Simulation summary

With r2SCAN+rVV10 with the gap of HSE06, with independent particles, we obtain for Zn4SeS3 (R3m) a largest principal static electronic refractive index n(0) of 2.34 and a single-oscillator energy E_0 of 6.9 eV.